Calculated properties

compound, space group, method, result
Ta3Te2, Cmme, r²SCAN+rVV10, maximum plasma frequency over all directions 1.84 eV
LaGe, Pnma, r²SCAN+rVV10, maximum plasma frequency over all directions 3.76 eV; middle plasma frequency divided by the lowest 1.0
ZrAl4C4, "P-3m1, No. 164", r²SCAN+rVV10, maximum plasma frequency over all directions 0.90 eV; largest minus smallest principal plasma frequency 0.48 eV
Cd3In, "Pm-3m, No. 221", r²SCAN+rVV10, maximum plasma frequency over all directions 9.67 eV; largest minus smallest principal plasma frequency 0.00 eV